Computed values

compound & symmetry & functional & result \\
\hline
Rh2S3 & Pbcn & r2SCAN+SOC & valence spin splitting 0.00 meV; valence spin splitting coefficient α 0.00 eV Å; conduction spin splitting 0.00 meV; conduction spin splitting coefficient α 0.00 eV Å \\
Ca2 Ce1 F8 & #12 & r2SCAN+SOC & valence spin splitting 0.00 meV; valence spin splitting coefficient α 0.00 eV Å; conduction spin splitting 0.00 meV; conduction spin splitting coefficient α 0.00 eV Å \\
Ba6Cu3N5 & P42mc & r2SCAN+SOC & valence spin splitting 0.00 meV; conduction spin splitting 0.00 meV \\
O9 P2 Pb4 & #14 & r2SCAN+SOC & valence spin splitting 0.00 meV; valence spin splitting coefficient α 0.00 eV Å; conduction spin splitting 0.00 meV; conduction spin splitting coefficient α 0.00 eV Å \\
Ag1 Ca1 F6 Ir1 & #163 & r2SCAN+SOC & valence spin splitting 0.00 meV; valence spin splitting coefficient α 0.00 eV Å; conduction spin splitting 0.00 meV; conduction spin splitting coefficient α 0.00 eV Å \\
K3LiSi4 & Pnma & r2SCAN+SOC & valence spin splitting 0.00 meV; valence spin splitting coefficient α 0.00 eV Å; conduction spin splitting 0.00 meV; conduction spin splitting coefficient α 0.00 eV Å \\
Cl1 F3 Rb4 & #65 & r2SCAN+SOC & valence spin splitting 0.00 meV; valence spin splitting coefficient α 0.00 eV Å; conduction spin splitting 0.00 meV; conduction spin splitting coefficient α 0.00 eV Å \\
C2H9GeNO & Pnma & r2SCAN+SOC & valence spin splitting 0.00 meV; valence spin splitting coefficient α 0.00 eV Å; conduction spin splitting 0.00 meV; conduction spin splitting coefficient α 0.00 eV Å \\
O2 Pd1 & #186 & r2SCAN+SOC & valence spin splitting 3 meV; conduction spin splitting 2 meV \\
Sr2ZnBiAs & P21/m & r2SCAN+SOC & valence spin splitting 0.00 meV; valence spin splitting coefficient α 0.00 eV Å; conduction spin splitting 0.00 meV; conduction spin splitting coefficient α 0.00 eV Å \\
Cl2 I1 In1 & #12 & r2SCAN+SOC & valence spin splitting 0.00 meV; valence spin splitting coefficient α 0.00 eV Å; conduction spin splitting 0.00 meV; conduction spin splitting coefficient α 0.00 eV Å \\
As1 O5 Pa1 & #15 & r2SCAN+SOC & valence spin splitting 0.00 meV; valence spin splitting coefficient α 0.00 eV Å; conduction spin splitting 0.00 meV; conduction spin splitting coefficient α 0.00 eV Å \\
Cs4 F5 Tl1 & #79 & r2SCAN+SOC & valence spin splitting 0.00 meV; conduction spin splitting 96 meV \\
Ge2Ta2O7 & Cmc21 & r2SCAN+SOC & valence spin splitting 2 meV; conduction spin splitting 13 meV; conduction spin splitting coefficient α 0.16 eV Å \\
ordered BBr$_2$Cl & #6 & r2SCAN+SOC & valence spin splitting 2 meV; conduction spin splitting 5 meV \\
O9 Se2 V2 & #14 & r2SCAN+SOC & valence spin splitting 0.00 meV; valence spin splitting coefficient α 0.00 eV Å; conduction spin splitting 0.00 meV; conduction spin splitting coefficient α 0.00 eV Å \\